First-principles data

compound  space group  system  method  remark  result  observed
chalcopyrite CdSnAs2  -  (001)-plane biaxial strain: +3%  DFT-r2SCAN  -  unit-cell edge length a 6.329 Å; lattice parameter c 11.60 Å; mass per unit volume 5.448 g cm⁻³; average distance from each atom to its closest neighbor 2.653 Å; shortest Cd–neighbor distance in the first coordination shell 2.693 Å; longest center-to-vertex distance in the Cd coordination polyhedron 2.693 Å  unstrained CdSnAs2 (chalcopyrite, I-42d): a = 6.094, c = 11.918 Å (x-ray diffraction), density = 5.72 g/cm³
CeS2  P2_1/c, monoclinic  -  DFT-r2SCAN  -  calculated E_CBM − E_VBM in the gapped spin channel 0.96 eV  -
FrLiZnPo2  I-4m2, tetragonal  -  r²SCAN+SOC  -  Eg (r2SCAN+SOC) 0.36 eV  -
ordered In1.5Al0.5O3  R-3, rhombohedral  free holes  HSE06+SOC  -  thermoelectric power at 300 K and a carrier density of 1e+18 cm⁻³ 765 μV/K; thermoelectric power at 300 K and a carrier density of 1e+19 cm⁻³ 567 μV/K; thermoelectric power at 300 K and a carrier density of 1e+20 cm⁻³ 368 μV/K; thermoelectric power at 300 K and a carrier density of 1e+21 cm⁻³ 168 μV/K  -
BiIrO4  C2/c, monoclinic  -  DFT-r2SCAN  -  largest local spin moment inside an integration sphere 0.53 μB; altermagnetic stabilisation energy, min E_other − min EAM -7.6 meV per magnetic atom  -
Cs2TaF7  C2/c, monoclinic  -  r²SCAN shifted to the HSE06 gap  -  photon energy hν at the 1 per micron onset of direct absorption 8.01 eV; calculated onset energy in excess of the band gap Eg 0.28 eV; photon energy hν at the 10 per micron onset of direct absorption 8.56 eV; direct optical absorption coefficient α at λ = 589 nm 0.00 per μm; theoretical maximum power conversion efficiency of a 0.5 μm thick solar cell from direct absorption 0.0 %  -
Au3AgZn4  R-3m, rhombohedral  [0001], [11-20] shear strain component = +2.25%  r²SCAN+D3(BJ)-ATM+SOC  -  density of electronic states g(E) within roughly 0.2 eV on either side of the Fermi level 0.233 states/eV per atom  -
Zn15MoO16  Cm  (041) surface  DFT-r2SCAN  -  E_surf 0.9 J/m^2  -
ScPtGaAl  Cmc2_1, orthorhombic  -  DFT-r2SCAN  -  unscreened Drude ħω_p 4.04 eV; lowest principal unscreened plasma frequency 3.15 eV; energy of the lowest plasmon mode 15.90 eV; localized surface plasmon resonance quality factor −ε1/ε2 at 633 nm 0.10; opaque-surface solar absorptance α_sol 44 %; daylight transmittance of a 10 nm film 25 %  -
BaAg2BSe4  I-42m  -  DFT-r2SCAN  -  DOS(EF) 0.47 per eV per atom  -
ordered GaAs0.75Sb0.25  Pmm2, orthorhombic  -  DFT-r2SCAN  -  unit-cell edge length a 4.090 Å; b lattice parameter 8.185 Å; lattice parameter c 5.780 Å  -
C3H5NS2  P-1  at 6 GPa  r²SCAN+D3(BJ)  -  directional harmonic mean hole mass ⟨1/mh*⟩⁻¹ 0.905 m0  -
La/diamond(001) Schottky junction  -  -  r²SCAN with HSE06 band edges  this method failed its lab check  Schottky barrier Φn 4.37 eV; Schottky barrier Φp 0.93 eV  -
Ba3Sr4O7  Immm  -  r²SCAN shifted to the HSE06 gap  -  photon energy hν at the 1 per micron onset of direct absorption 4.17 eV; calculated onset energy in excess of the band gap Eg 0.31 eV; photon energy hν at the 10 per micron onset of direct absorption 5.01 eV; direct optical absorption coefficient α at λ = 589 nm 0.00 per μm; theoretical maximum power conversion efficiency of a 0.5 μm thick solar cell from direct absorption 0.0 %  -
MnVO(PO4)  P-1, triclinic  -  r²SCAN+U  -  distance between the nearest phosphorus and oxygen atoms 1.53 Å; distance between the nearest vanadium and oxygen atoms 1.94 Å; distance between the nearest manganese and oxygen atoms 2.04 Å  -
SrIr2Ga9  P6/mmm, hexagonal  -  DFT-r2SCAN  -  Sr 4d contribution to N(EF) in states per eV per Sr atom 0.14; Ir 5d contribution to N(EF) in states per eV per Ir atom 0.13; Ga 4s contribution to N(EF) in states per eV per Ga atom 0.019; Ga 4p contribution to N(EF) in states per eV per Ga atom 0.12  -
Y10Ge3Te3  P-62m, hexagonal  -  DFT-r2SCAN  -  total magnetic moment per atom 0.2 μ_B/atom  -
ScPo(20-21) surface  P6_3/mmc, hexagonal  -  DFT-r2SCAN  -  work function φ 3.2 eV  -
Na2Li2TcO4  C2/m, monoclinic  -  DFT-r2SCAN  -  TCW -101 K  -
CaMgGe  Pnma  -  DFT-r2SCAN  -  magnitude of the Mg quadrupole coupling constant 2.42 MHz; highest-frequency Mg NQR line 0.714 MHz; Vzz(Ge) 5.13 ×10²¹ V/m²; quadrupole asymmetry parameter for germanium 0.16; magnitude of the Ge quadrupole coupling constant 24.3 MHz; highest-frequency Ge NQR line 4.04 MHz  -
β-Mg3As2  P-3m1, trigonal  -  DFT-r2SCAN  -  electron occupation of the 4s subshell per arsenic atom 1.8; band center ε_4s − E_VBM of occupied As states -10.58 eV; electron occupation of the 4p subshell per arsenic atom 5.0; band center ε_4p − E_VBM of occupied As states -2.43 eV  -
Zr2Zn3(100) surface  Fdd2, orthorhombic  4.6 Å slab  r²SCAN+SOC  -  work function φ 4.2 eV  -
Ca2Mn3O8  C2/m, monoclinic  -  r²SCAN+U  the magnetic order is undecided  total magnetic moment per atom 0.7 μ_B/atom  -
Gd3GaO  C222, orthorhombic  Cd_Ga, 1 of 6 replaced  DFT-PBEsol  -  density of electronic states g(E) within roughly 0.4 eV on either side of the Fermi level 1.072 states/eV per atom; net spin magnetization integrated over the cell 0.026 μB; maximum site-projected spin moment 6.913 μB  -
La2GaN3  C2/c  La vacancy, site 8f at 0.24 0.21 0.85, in equilibrium with the phases into which the crystal would decompose  r²SCAN with HSE06 band edges  -  E_f(q = 0, EF = E_VBM) 4.89 eV; E_f(q = -3, EF = E_VBM) 7.73 eV  -
huntite-type NdGa3(BO3)4  -  -  r²SCAN shifted to the HSE06 gap  -  ordinary refractive index at 589 nm 1.82; refractive index for 589 nm light polarised parallel to the c-axis 1.75  -
BeGeN2  Pna2_1, orthorhombic  Ge_i, in equilibrium with the host's decomposition products  r²SCAN with HSE06 band edges  further charges may be stable  E_f(q = -2, EF = E_VBM) 19.33 eV; E_f(q = -3, EF = E_VBM) 23.75 eV  -
ordered Hf0.5Zr0.5O2  Pc, monoclinic  nearest-neighbor Y_Hf–Y_Zr pair, ordered mixed crystal  DFT-HSE06  the host may rearrange around Y_Hf–Y_Zr(+2); shallow levels aren't counted  highest charge state in which the defect is stable 2 e  -
Y2ZrSe5  Pnma, orthorhombic  -  r²SCAN shifted to the HSE06 gap  -  long-wavelength index of refraction 3.02; high-frequency dielectric constant 9.11; refractive index n (λ = 589 nm) 3.48; birefringence Δn at long wavelengths 0.068; Δn at 589 nm 0.168; photon energy hν at the 1 per micron onset of direct absorption 2.03 eV  -
(NH4)2CrF5·6H2O  P-3c1, trigonal  -  r²SCAN+U+rVV10  -  elastic constant C11 40.4 GPa; elastic constant C12 27.6 GPa; elastic constant C13 15.3 GPa; elastic constant C33 68.8 GPa; elastic constant C44 12.0 GPa; elastic constant C14 -1.1 GPa  -
AgSbH2Cl8  C2/m  -  r²SCAN+SOC  -  SOC-induced valence-band spin splitting 0.00 meV; VB spin-splitting coefficient α 0.00 eV Å; spin-splitting energy ΔE (CB) 0.00 meV; spin-splitting parameter α of the conduction band 0.00 eV Å  -
MgTiRh4Zn2  P4/mmm, tetragonal  -  DFT-r2SCAN  -  Mg RMS displacement per axis at 298 K 0.076 Å; Ti RMS displacement per axis at 298 K 0.073 Å; Rh RMS displacement per axis at 298 K 0.067 Å; Zn RMS displacement per axis at 298 K 0.073 Å  -